Calculated properties

When GaLuO3 [#161] is calculated with DFT (LDA), the unit-cell volume (hexagonal axes, Z = 6) is 325.4 Å³.

We ran hybrid DFT (HSE06) on Sc4MgZn3Sn4 [Imm2] and found that its unit-cell volume is 492.8 Å³ and its number of atoms in the cell is 24.

We ran DFT (PBEsol) on K3RbCu2Sb2 [Pm] and found that its unit-cell volume is 258.1 Å³, its number of formula units Z is 1 and its volume per atom is 32.26 Å³.

When Pd3PtGeSi3 [P4mm] is calculated with PET-MAD-S 1.6 (machine-learned potential), the unit-cell volume is 117.6 Å³, the number of formula units Z is 1 and the volume per atom is 14.70 Å³.

We ran DFT (PBEsol) on rock-salt lead monoselenide [#225] and found that its unit-cell volume is 227.8 Å³ and its number of atoms in the cell is 8.

We ran r2SCAN+rVV10 on Y8InSe4 [I4/m] and found that its unit-cell volume (Z = 2) is 706.9 Å³.

We ran PBE+D3(BJ) on Ga3InTe4 [#156] and found that its unit-cell volume is 248.3 Å³ and its number of formula units Z is 1.

When AgCO2 [P21/c] is calculated with DFT (r2SCAN), the unit-cell volume is 194.6 Å³ and the number of atoms in the cell is 16.

We ran DFT (PBE) on Al2GaScO6 [#146] and found that its unit-cell volume (hexagonal axes, 30 atoms) is 303.3 Å³.

When YLa [#123] is calculated with DFT (r2SCAN), the unit-cell volume is 70.64 Å³ and the number of formula units Z is 1.

We ran DFT (r2SCAN) on NiW2Ti [#51] and found that its unit-cell volume is 1167 Å³ and its number of atoms in the cell is 80.

When NiTiGeSi [#6] is calculated with DFT (PBE), the unit-cell volume (8 atoms) is 116.5 Å³ and the volume per atom is 14.56 Å³.

When MgCaGe [#216] is calculated with DFT (PBE), the unit-cell volume (12 atoms) is 313.4 Å³.

When L12 Pt3Pu is calculated with DFT (r2SCAN), the unit-cell volume (4 atoms) is 70.88 Å³.

We ran PET-MAD-S 1.6+D3(BJ) (machine-learned potential) on ordered HgS0.6Se0.4 [#160] and found that its unit-cell volume (hexagonal axes, 30 atoms) is 812.5 Å³ and its volume per atom is 27.08 Å³.

We ran CHGNet 0.3.0 (machine-learned potential) on Ba2SrMnO6 [Fm-3m] and found that its unit-cell volume (40 atoms) is 638.6 Å³.